Ce3BiTe2 in P-3m1 was studied in r2SCAN+rVV10, where its density ρ equals 7.25 g/cm3, its energy above the convex hull of competing phases equals 4 meV/atom and its energy of cohesion equals 4.95 eV/atom.

Within r2SCAN+rVV10, Rb3CuSe2 in R-3c is found to have an elastic tensor component C11 of 26.7 GPa, an elastic tensor component C12 of 14.8 GPa, an elastic tensor component C13 of 13.0 GPa, an elastic tensor component C33 of 32.5 GPa, an elastic tensor component C44 of 4.4 GPa and an elastic tensor component C14 of -0.2 GPa.

Within rev-vdW-DF2, SnGe3O6 in R3 is found to have a compression modulus of 42 GPa.

Within PBEsol, La3LuLi4O4 in I4mm is found to have a lowest optical-branch frequency at the BZ center (negative for an imaginary mode) of -66.48 1/cm.

Within r2SCAN+rVV10, C19H15NO3S in P-1 is found to have an effective electron mass m*e (∥ [110]) of 2.0 m0 and an effective electron mass at 3° to the [1−10] direction of 22 m0.

Within strained cells' levels (r2SCAN, without spin-orbit coupling), silicon carbide in P-3m1 (temperature: 900, bands: hse06, carriers: holes, doping: 19) is found to have a DP constant for holes of 4.2 eV.

LaAuGa3 in I4mm was studied in r2SCAN, where its lanthanum 5d density of states at the Fermi energy per eV per lanthanum atom equals 0.40, its lanthanum 4f density of states at the Fermi energy per eV per lanthanum atom equals 0.077, its gold 5d density of states at the Fermi energy per eV per gold atom equals 0.056, its gallium 4s density of states at the Fermi energy per eV per gallium atom equals 0.041 and its gallium 4p density of states at the Fermi energy per eV per gallium atom equals 0.19.

Within r2SCAN, lutetium oxysulfide in P-3m1 is found to have a convex hull distance ΔE_hull of 0.0 meV/atom, an energy of cohesion of 6.92 eV/atom and a density ρ of 8.95 g/cm3. Experimentally, it has a density of 9.02 g/cm³ (hexagonal).

Within r2SCAN, Ta5Al3B in P6_3/mcm is found to have an elastic shear modulus of 138 GPa, an E of 336 GPa, a transverse contraction ratio of 0.21, a density ρ of 11.8 g/cm3, a bulk modulus under hydrostatic loading of 195 GPa and an elastic anisotropy (universal index) of 0.00.

Sr2Fe2(PO4)3F2 in P-1 was studied in r2SCAN+U, where its atomic volume equals 12.9 Å³ per atom.

In2GeS in I-42d was studied in r2SCAN+rVV10, where its magnetic moment per atom equals 0.00 μB/atom.

Within r2SCAN with HSE06 band edges, a Li_Ca center in calcium metavanadate in C2/m (remark: further charges may be stable) is found to have a (0/−) CTL above the VBM of 1.06 eV and a (0/−) CTL below the CBM of 3.45 eV.

CuHgAlTe3 in Cm was studied in r2SCAN+SOC, where its mh* (harmonic average over directions) equals 0.141 m0.

C13H15N5O2S in P-1 was studied in r2SCAN+rVV10 shifted to the HSE06 gap, where its n(589 nm) at 49° from the b axis equals 1.53, its principal index of refraction at λ = 589 nm with vibration direction 44° from c equals 1.92 and its refractive index for 589 nm light polarised at an angle of 35° to the a-axis equals 2.06.

Within r2SCAN, the (110) surface of Nb3P in I-4 is found to have an E_surf of 2.07 J/m².

Within r2SCAN+rVV10, Fm-3m KF(100) on Fm-3m LaN(100) is found to have a work of separation (WoS) of 0.819 J/m², a shortest nearest-neighbour distance across the interface of 2.73 Å and an interfacial dipole of -1.41 eV.

Within r2SCAN, AuAlSn in P4/nmm is found to have a gold 5d density of states at the Fermi energy per eV per gold atom of 0.089, an aluminum 3p density of states at the Fermi energy per eV per aluminum atom of 0.22, a tin 5s density of states at the Fermi energy per eV per tin atom of 0.11 and a tin 5p density of states at the Fermi energy per eV per tin atom of 0.36.

LaRu2IrB2 in Cmmm was studied in r2SCAN, where its interband ε2 at 0.5 eV equals 23, its interband ε2 at 0.75 eV equals 28, its interband ε2 at 1 eV equals 33, its interband ε2 at 1.25 eV equals 30, its interband ε2 at 1.5 eV equals 23 and its interband ε2 at 2 eV equals 17.

Sn4SSe2Te in P2/m (with the lattice vectors of Pb4SSe2Te) was studied in r2SCAN, where its lowest optical-branch frequency at the BZ center (negative for an imaginary mode) equals -115.7 1/cm.

Within HSE06 + SOC, Ag2GeS3 in Imm2 is found to have an undoped Seebeck coefficient at 600 K of -412 μV K⁻¹ and an undoped Seebeck coefficient at 900 K of -290 μV K⁻¹.

Au4GaAl in P21/c was studied in r2SCAN, where its average interband ε₂ between 800 and 2500 nm equals 36.

Within r2SCAN, Ni2AuSe3 in P-3m1 is found to have a compression modulus of 78 GPa.

Within r2SCAN+rVV10, Cs4ZnO3 in P2_1/c is found to have an effective electron mass m*e (∥ [10−1]) of 0.37 m0, an effective electron mass m*e (∥ [101]) of 0.43 m0 and an effective electron mass in the b direction of 0.44 m0.

Within r2SCAN+rVV10 shifted to the HSE06 gap, Na3CePu2Se6 in C2/m is found to have a static index of refraction (electronic only) of 2.24, an electronic dielectric constant of 5.04, a 589 nm refractive index of 2.35, a birefringence Δn at long wavelengths of 0.179, a Δn(589 nm) of 0.237 and a direct optical absorption onset E_onset at 1 μm⁻¹ of 2.43 eV.

Within r2SCAN+rVV10, Cs2Pd2NpTe4 in C2/m is found to have a magnetic moment at the Pd site of -0.13 μB and a magnetic moment at the Np site of 3.53 μB.

Within r2SCAN+U, ZnNiF4 in P-1 is found to have a TN of 6.8 K, a molecular-field ordering temperature of 16 K, a θCW of -18 K, a spin-wave bandwidth of 4.5 meV, a maximum magnon velocity of 2.2 km s⁻¹ and a smallest spin wave velocity of 0.48 km s⁻¹.

TaNiCu in P-6m2 was studied in r2SCAN, where its colour parameter L* equals 81, its a* equals 0.00, its b* equals -1 and its CIELAB chroma C* equals 1.

Hf3TaNi2 in Fmm2 was studied in r2SCAN, where its average QTAIM charge of Hf equals 1.00 e, its average QTAIM charge of Ta equals -0.17 e and its average QTAIM charge of Ni equals -1.41 e.

La2NpO6 in C2/m was studied in r2SCAN shifted to the HSE06 gap, where its b-axis refractive index at 589 nm equals 2.25, its index of refraction for c-polarized light (589 nm) equals 2.28 and its n (E ∥ a, λ = 589 nm) equals 2.71.

Within r2SCAN, Ho2ReB6 in Pbam is found to have a Ho 5d orbital occupancy per atom of 2.1, a DOS-weighted average of E − EF over occupied Ho 5d states of -3.49 eV, a Re 5d orbital occupancy per atom of 5.7, a DOS-weighted average of E − EF over occupied Re 5d states of -2.53 eV, a B 2p orbital occupancy per atom of 2.5 and a DOS-weighted average of E − EF over occupied B 2p states of -3.89 eV.

Within HSE06, a Dy_Zr center in Mg6ZrO8 in Fm-3m (remark: further charges may be stable; The perfect crystal gains by a distortion that a defect or a carrier set off in another calculation, so it is probably unstable at 0 K, and these numbers are for the undistorted form; 4f levels left out) is found to have a (0/−) CTL above the VBM of 1.10 eV and a (0/−) CTL below the CBM of 5.12 eV.

TmPt2B in P6_222 was studied in r2SCAN, where its average interband ε₂ between 800 and 2500 nm equals 34.